According to r2SCAN meta-GGA, Sc3MgPt4 in P4/mmm has an interband ε2 (0.5 eV) of 46, an interband ε2 (0.75 eV) of 26, an interband ε2 (1 eV) of 14, an interband ε2 (1.25 eV) of 7.2, an interband ε2 (1.5 eV) of 6.1 and an interband ε2 (2 eV) of 5.0. At the r2SCAN meta-GGA level, Ca3Zn9Ge2 in Immm shows an interband ε2 (3 eV) of 13 and an interband ε2 (5 eV) of 5.1. At the r2SCAN meta-GGA level, Er2Mg in I4/mmm shows an interband ε2 (0.5 eV) of 56, an interband ε2 (0.75 eV) of 39, an interband ε2 (1 eV) of 31, an interband ε2 (1.25 eV) of 26, an interband ε2 (1.5 eV) of 20 and an interband ε2 (2 eV) of 19. At the r2SCAN meta-GGA level, Y3AgAu2Zn2In in Amm2 shows an interband ε2 (0.5 eV) of 32, an interband ε2 (0.75 eV) of 34, an interband ε2 (1 eV) of 31, an interband ε2 (1.25 eV) of 23, an interband ε2 (1.5 eV) of 27 and an interband ε2 (2 eV) of 20. At the r2SCAN meta-GGA level, Pt5Ag2ZnB2 in P4/mbm shows an interband ε2 (0.5 eV) of 72, an interband ε2 (0.75 eV) of 57, an interband ε2 (1 eV) of 38, an interband ε2 (1.25 eV) of 26, an interband ε2 (1.5 eV) of 24 and an interband ε2 (2 eV) of 16. At the r2SCAN meta-GGA level, Mg5Ag5Ga2 in C2/m shows an interband ε2 (0.5 eV) of 94, an interband ε2 (0.75 eV) of 72, an interband ε2 (1 eV) of 49, an interband ε2 (1.25 eV) of 38, an interband ε2 (1.5 eV) of 31 and an interband ε2 (2 eV) of 21. According to r2SCAN meta-GGA, Rh6In2N in Fm-3m has an interband ε2 (3 eV) of 17 and an interband ε2 (5 eV) of 8.3. According to r2SCAN+rVV10, KVS3 in P21/m has an interband ε2 (3 eV) of 3.8 and an interband ε2 (5 eV) of 4.1. At the r2SCAN meta-GGA level, Ca2Ag5Zn in Cmcm shows an interband ε2 (0.5 eV) of 104, an interband ε2 (0.75 eV) of 64, an interband ε2 (1 eV) of 41, an interband ε2 (1.25 eV) of 31, an interband ε2 (1.5 eV) of 20 and an interband ε2 (2 eV) of 9.4. At the r2SCAN meta-GGA level, LiY2Ir in Fm-3m shows an interband ε2 (0.5 eV) of 27, an interband ε2 (0.75 eV) of 22, an interband ε2 (1 eV) of 19, an interband ε2 (1.25 eV) of 16, an interband ε2 (1.5 eV) of 13 and an interband ε2 (2 eV) of 10. According to r2SCAN+rVV10, LaPdBi in P63mc has an interband ε2 (0.5 eV) of 11, an interband ε2 (0.75 eV) of 6.8, an interband ε2 (1 eV) of 6.3, an interband ε2 (1.25 eV) of 10, an interband ε2 (1.5 eV) of 15 and an interband ε2 (2 eV) of 30. According to r2SCAN meta-GGA, NdMgGa in P-62m has an interband ε2 (3 eV) of 12 and an interband ε2 (5 eV) of 6.8. At the r2SCAN meta-GGA level, SrNi2Rh in R-3m shows an interband ε2 (3 eV) of 10 and an interband ε2 (5 eV) of 4.0. At the r2SCAN meta-GGA level, Ca2Mg4Zn in R-3m shows an interband ε2 (3 eV) of 4.9 and an interband ε2 (5 eV) of 1.9. According to r2SCAN meta-GGA, Au2Sb in C2/m has an interband ε2 (3 eV) of 10 and an interband ε2 (5 eV) of 5.7. At the r2SCAN meta-GGA level, Ca3YS4 in Cmmm shows an interband ε2 (3 eV) of 0.19 and an interband ε2 (5 eV) of 4.2. At the r2SCAN meta-GGA level, SrIrGa3 in I4mm shows an interband ε2 (0.5 eV) of 52, an interband ε2 (0.75 eV) of 40, an interband ε2 (1 eV) of 40, an interband ε2 (1.25 eV) of 43, an interband ε2 (1.5 eV) of 29 and an interband ε2 (2 eV) of 14. At the r2SCAN meta-GGA level, ScRhIrGa in F-43m shows an interband ε2 (3 eV) of 11 and an interband ε2 (5 eV) of 16. According to r2SCAN meta-GGA, Rh2SnSb in Pmc21 has an interband ε2 (3 eV) of 15 and an interband ε2 (5 eV) of 12. At the r2SCAN meta-GGA level, WRh5Zn4 in P4/mmm shows an interband ε2 (0.5 eV) of 70, an interband ε2 (0.75 eV) of 38, an interband ε2 (1 eV) of 27, an interband ε2 (1.25 eV) of 19, an interband ε2 (1.5 eV) of 19 and an interband ε2 (2 eV) of 17. At the r2SCAN meta-GGA level, Sc5Ge3S in P63/mcm shows an interband ε2 (0.5 eV) of 35, an interband ε2 (0.75 eV) of 30, an interband ε2 (1 eV) of 28, an interband ε2 (1.25 eV) of 18, an interband ε2 (1.5 eV) of 16 and an interband ε2 (2 eV) of 19. At the r2SCAN meta-GGA level, CaPt4Bi in F-43m shows an interband ε2 (0.5 eV) of 28, an interband ε2 (0.75 eV) of 68, an interband ε2 (1 eV) of 93, an interband ε2 (1.25 eV) of 40, an interband ε2 (1.5 eV) of 26 and an interband ε2 (2 eV) of 16. According to r2SCAN meta-GGA, NiRh3B2 in C2/m has an interband ε2 (3 eV) of 11 and an interband ε2 (5 eV) of 9.1. According to r2SCAN+rVV10, Ba6Sn2NS in Fm-3m has an interband ε2 (0.5 eV) of 8.3, an interband ε2 (0.75 eV) of 3.1, an interband ε2 (1 eV) of 0.90, an interband ε2 (1.25 eV) of 3.0, an interband ε2 (1.5 eV) of 5.3 and an interband ε2 (2 eV) of 8.0. At the r2SCAN meta-GGA level, Mn2FeSnN in P4/mmm shows an interband ε2 (3 eV) of 14 and an interband ε2 (5 eV) of 8.4. According to r2SCAN meta-GGA, SrPtAuGa2 in P4/nmm has an interband ε2 (0.5 eV) of 71, an interband ε2 (0.75 eV) of 57, an interband ε2 (1 eV) of 36, an interband ε2 (1.25 eV) of 28, an interband ε2 (1.5 eV) of 28 and an interband ε2 (2 eV) of 15. At the r2SCAN meta-GGA level, CaPd2Ge2 in I4/mmm shows an interband ε2 (3 eV) of 9.1 and an interband ε2 (5 eV) of 5.4. According to r2SCAN meta-GGA, Er3Ni7B2 in P63/mmc has an interband ε2 (0.5 eV) of 47, an interband ε2 (0.75 eV) of 60, an interband ε2 (1 eV) of 52, an interband ε2 (1.25 eV) of 38, an interband ε2 (1.5 eV) of 32 and an interband ε2 (2 eV) of 22. According to r2SCAN meta-GGA, Sc2NiCuC in P4/mmm has an interband ε2 (0.5 eV) of 25, an interband ε2 (0.75 eV) of 24, an interband ε2 (1 eV) of 21, an interband ε2 (1.25 eV) of 15, an interband ε2 (1.5 eV) of 13 and an interband ε2 (2 eV) of 15. According to r2SCAN meta-GGA, LaNi6Si4 in P-6m2 has an interband ε2 (0.5 eV) of 74, an interband ε2 (0.75 eV) of 48, an interband ε2 (1 eV) of 23, an interband ε2 (1.25 eV) of 19, an interband ε2 (1.5 eV) of 17 and an interband ε2 (2 eV) of 18. At the r2SCAN meta-GGA level, Mo4P3 in Pnma shows an interband ε2 (0.5 eV) of 74, an interband ε2 (0.75 eV) of 54, an interband ε2 (1 eV) of 42, an interband ε2 (1.25 eV) of 37, an interband ε2 (1.5 eV) of 31 and an interband ε2 (2 eV) of 24. According to r2SCAN meta-GGA, Ni4S in P-421c has an interband ε2 (0.5 eV) of 90, an interband ε2 (0.75 eV) of 54, an interband ε2 (1 eV) of 38, an interband ε2 (1.25 eV) of 22, an interband ε2 (1.5 eV) of 18 and an interband ε2 (2 eV) of 19.